Calculated properties

[SevenNet-l3i5 (machine-learned potential)] Rh2In2Sn (P-3m1, No. 164), biaxially strained by -1.5% in the (0001) plane: lowest optical phonon at the zone centre (negative if imaginary) = 91.19 cm⁻¹
[rigid-ion Morse (force field)] ilmenite-type ZnSnO3 (R-3), +2.4% uniaxial strain along [0001]: lowest optical phonon at the zone centre (negative if imaginary) = 118.8 cm⁻¹
[r²SCAN+U] ScVF7 (Cmcm): bulk modulus = 93 GPa
[r²SCAN+rVV10] SbSe2 (C2/m, No. 12): bulk over shear modulus = 2.15, longitudinal sound speed = 2.89 km/s, transverse sound speed = 1.55 km/s, mean sound speed = 1.73 km/s, Debye temperature = 171 K, minimum lattice thermal conductivity = 0.37 W/(m K)